ZnCr5Se8 [F-43m]
functional: DFT-r2SCAN
calculated E_CBM − E_VBM in the gapped spin channel: 1.56 eV

YPu4O10 (yttrium plutonium oxide) [I4/m, tetragonal]
functional: r2SCAN+U
calculated E_CBM − E_VBM in the gapped spin channel: 3.44 eV

CoAlAm3S7 (cobalt aluminum americium sulfide) [P63, hexagonal]
functional: DFT-r2SCAN
calculated E_CBM − E_VBM in the gapped spin channel: 1.73 eV

RbKCuF4 (rubidium potassium copper fluoride) [Cmcm, orthorhombic]
functional: DFT-r2SCAN
calculated E_CBM − E_VBM in the gapped spin channel: 4.03 eV

K3Mn4F12 (potassium manganese fluoride) [Im-3m, cubic]
functional: r2SCAN+U
calculated E_CBM − E_VBM in the gapped spin channel: 7.70 eV

CuMn5Se8 (copper manganese selenide) [F-43m, cubic]
functional: DFT-r2SCAN
calculated E_CBM − E_VBM in the gapped spin channel: 1.31 eV

K2Cu4Am4S9 (potassium copper americium sulfide) [C2/m, monoclinic]
functional: DFT-r2SCAN
calculated E_CBM − E_VBM in the gapped spin channel: 2.32 eV

CsHgO8S2 [P-3, trigonal]
functional: DFT-r2SCAN
calculated E_CBM − E_VBM in the gapped spin channel: 4.01 eV

MnPtAsO6 [C2/c]
functional: r2SCAN+U
calculated E_CBM − E_VBM in the gapped spin channel: 2.43 eV

Rb4KCd3F12 [Im-3m]
functional: DFT-r2SCAN
calculated E_CBM − E_VBM in the gapped spin channel: 5.09 eV

K3Li2TlF9 (potassium lithium thallium fluoride) [P-3m1, trigonal]
functional: DFT-r2SCAN
calculated E_CBM − E_VBM in the gapped spin channel: 4.73 eV